Computed values

* Cs1 F7 Rb2 Sn2 [C2/m]: r²SCAN cell volume V (24 atoms) 548.9 Å³
* MgZrPd [P-62m]: optB88-vdW cell volume 170.9 Å³, number of atoms in the cell 9, volume per atom 18.99 Å³
* B4 Ir5 Y2 [Fmmm]: r²SCAN conventional cell volume 605.4 Å³, number of atoms in the cell 44
* Ag1 Ga1 Hg2 S3 Se1 [Cm]: PBEsol cell volume V 383.3 Å³, number of atoms in the cell 16
* Bi1 Co1 F6 Tl1 [P3]: r²SCAN+U cell volume 151.0 Å³, number of formula units Z 1
* LiZn2AlS4 [I-42m]: PBEsol conventional cell volume (16 atoms) 308.3 Å³
* Mg4Zr4Pd3AuIn4 [P-43m]: PET-OMat-S (machine-learned potential) volume of the unit cell 318.2 Å³, number of atoms in the cell 16, volume per atom 19.89 Å³
* Al2 Li1 Na1 Se4 [C2221]: optB88-vdW volume of the unit cell 828.6 Å³, number of formula units Z 4
* Ca2 O6 Sc1 V1 [P21/c]: PBE unit-cell volume (20 atoms) 237.1 Å³
* Fe1 Ni7 [Fm-3m]: PBEsol volume of the unit cell (32 atoms) 335.6 Å³
* Cs2 Ga1 In1 Se4 [C2]: r²SCAN+SOC volume of the conventional unit cell 588.1 Å³, number of formula units Z 2
* O4 Sb1 Sc1 [Cmmm]: PBEsol volume of the unit cell 142.8 Å³, number of formula units Z 2, volume per atom 11.90 Å³